{"compound": "Be2MgS3", "space_group": "Cc", "method": "Boltzmann equation in r2SCAN", "relative coherence contribution to the lattice thermal conductivity at room temperature (BTE, r2SCAN) [%]": 1.28, "lattice thermal conductivity anisotropy ratio κ_max/κ_min at room temperature (BTE, r2SCAN)": 1.03, "smallest principal value of the lattice thermal conductivity tensor at room temperature from the Boltzmann transport equation with r²SCAN [W/mK]": 21.82, "average phonon linewidth-to-frequency ratio at room temperature from the Boltzmann transport equation with r2SCAN [%]": 0.65, "lattice thermal conductivity (κ_xx + κ_yy + κ_zz)/3 at room temperature (r2SCAN, BTE) [W/mK]": 22.17, "average lattice thermal conductivity at room temperature for a grain size of 20 nm (r2SCAN) [W/mK]": 5.6}
{"compound": "TiO2–HfO2–SrO glass (58 mol% TiO2, 31 mol% HfO2, 11 mol% SrO)", "method": "r2SCAN", "remark": "a learned potential made the glass", "static k value": 23.237}
{"compound": "CuN3Ti4", "space_group": "P63/mmc", "method": "r2SCAN", "worst-axis ρ_0λ [×10⁻¹⁶ Ω m²]": 19.9}
{"compound": "CaLaGaPb", "space_group": "Amm2", "method": "HSE06", "mean density of states in a window of roughly ±0.2 eV centred on E_F [states/eV per atom]": 0.398, "mean Fermi speed [10⁵ m/s]": 4.201, "modulus of rigidity (Hill average) [GPa]": 29.98, "Young's modulus (Voigt–Reuss–Hill average) [GPa]": 74.33, "VRH Poisson's ratio": 0.239, "polycrystalline longitudinal elastic wave velocity v_l [km s⁻¹]": 3.742}
{"compound": "MnSe4Y2", "space_group": "Fd-3m", "system": "temp. 300 K", "method": "r2SCAN+rVV10", "κ_lat [W/mK]": 4.6, "isotope-pure lattice thermal conductivity (LTC) [W/mK]": 4.6, "lattice thermal conductivity at a grain size of 100 nm [W/mK]": 2.4, "lattice heat diffusivity [mm²/s]": 3.2, "C_V per unit volume [MJ/(m³ K)]": 1.45, "heat-capacity-weighted anharmonic linewidth-to-frequency ratio in percent": 1.3}
{"compound": "Fe2Ir3Zn", "space_group": "P4/mmm", "method": "r2SCAN", "site-projected magnetic moment of Fe [μ_B]": 3.43}
{"compound": "Pb2SeS3", "space_group": "Fmm2", "method": "PET-MAD-S 1.6 (machine-learned potential)", "atomic volume [Å3/atom]": 24.8}
{"compound": "Mg2Pd6B", "space_group": "Fm-3m", "method": "sX-LDA", "mean density of states in a window of roughly ±0.4 eV centred on E_F [states/eV per atom]": 0.159}
{"compound": "MnNSiY", "space_group": "P4/nmm", "method": "r2SCAN", "number of 4d electrons per yttrium atom in filled states": 1.7, "mean energy of the filled yttrium 4d states measured from the Fermi level [eV]": -3.63, "number of 3d electrons per manganese atom in filled states": 5.9, "mean energy of the filled manganese 3d states measured from the Fermi level [eV]": -2.10, "number of 3p electrons per silicon atom in filled states": 2.6, "mean energy of the filled silicon 3p states measured from the Fermi level [eV]": -3.78}
{"compound": "As2MgZn2", "space_group": "P-3m1", "method": "HSE06", "computed minimum direct band gap [eV]": 1.48, "computed fundamental gap including spin–orbit effects [eV]": 0.59, "density [g cm⁻³]": 5.26, "energy relative to competing phases [meV atom⁻¹]": -19}
{"compound": "AsGePZn", "space_group": "Cc", "system": "V_Ge", "method": "r2SCAN with HSE06 band edges", "ZPL for capture of a valence-band hole (initial charge state -2) [eV]": 1.17, "relaxation energy E_rel (hole capture, initial charge -2) [eV]": 0.40, "emission peak energy for radiative hole capture in charge state -2 [eV]": 0.77, "luminescence band width at room temperature for capture of a hole by the defect with charge -2 [eV]": 0.35}
{"compound": "LaY3Hf2Zr2O14", "space_group": "C2/m", "method": "PBEsol", "ΔE_f [eV/atom]": -3.64}
{"compound": "DyOs2Si2", "space_group": "I4/mmm", "system": "Mössbauer signal from 189Os nuclei", "method": "r2SCAN", "Os isomer shift relative to a ¹⁸⁹Ir source [mm/s]": 0.18}
{"compound": "barium hydroxide iodide", "space_group": "Pnma", "system": "N_O", "method": "HSE06", "(+/2+) CTL above the VBM [eV]": 0.58, "(+/2+) CTL below the CBM [eV]": 4.69, "(0/+) CTL above the VBM [eV]": 1.84, "(0/+) CTL below the CBM [eV]": 3.44, "(-/0) CTL above the VBM [eV]": 2.74, "(-/0) CTL below the CBM [eV]": 2.54}
{"compound": "K3Pb2PaO6", "space_group": "P-3m1", "method": "r2SCAN shifted to the HSE06 gap", "ordinary index n_o at 589 nm (E ⊥ c)": 2.11, "refractive index for 589 nm light polarised parallel to the c-axis": 2.05}
{"compound": "CaCo2Si3", "space_group": "I4/mmm", "method": "r2SCAN", "remark": "the magnetic order is undecided", "net magnetization [μB per atom]": 0.02}
{"compound": "stannite CoCu2S4Si", "method": "r2SCAN and PBEsol+U", "remark": "signs depend on the cell's orientation", "piezoelectric modulus e14 [C m⁻²]": 0.20, "piezoelectric modulus e36 [C m⁻²]": 0.00}
{"compound": "AlRuTa", "space_group": "I4mm", "method": "PET-MAD-S 1.6 (machine-learned potential)", "softest optical mode frequency at q = 0 (negative if unstable) [1/cm]": 156.2}
{"compound": "NaCeOsH6", "space_group": "F-43m", "method": "r2SCAN", "energy above the convex hull [meV atom⁻¹]": 0.0, "cohesive energy (E_coh) [eV/atom]": 3.58, "density [g cm⁻³]": 6.24, "ΔH_f (incl. SOC) [eV/atom]": -0.561}
{"compound": "Pm-3m Ni3Si(110)/Fm-3m ZrO2(110)", "method": "r2SCAN+rVV10", "remark": "this method failed a lab check: work of separation", "ideal work of separation [J/m^2]": 2.83}
{"compound": "AlAm3O6", "space_group": "Cmc21", "method": "r2SCAN", "effective hole mass parallel to a [mₑ]": 2.2, "effective mass of holes in the b direction [mₑ]": 4.2, "hole effective mass along the c axis [mₑ]": 6.3}
{"compound": "CuV2Te4", "space_group": "Fd-3m", "method": "r2SCAN+rVV10", "total DOS at the Fermi energy calculated with SOC [per eV per atom]": 0.52}
{"compound": "P63/mmc Ti(0001) contact to F-43m GaP(111)B", "method": "r2SCAN+rVV10 with HSE06 band edges", "remark": "this method failed a lab check: a barrier's change between two metals on one substrate", "n-type Schottky barrier height [eV]": 1.18, "p-type Schottky barrier height [eV]": 1.03, "measured": "Ti on GaP: Schottky barrier for electrons = 1.12 eV (300 K, n-type; average where reported values spread), Schottky barrier for holes = 1.03 eV ((110) face, laterally homogeneous, image-force corrected, I/V)"}
{"compound": "BaCaZnP2", "space_group": "Cmc21", "system": "at 600 K", "method": "r2SCAN+rVV10", "median MFP of heat-carrying phonons [nm]": 18, "median group velocity of heat-carrying phonons [km s⁻¹]": 2.4, "median heat-carrier lifetime [ps]": 6.6}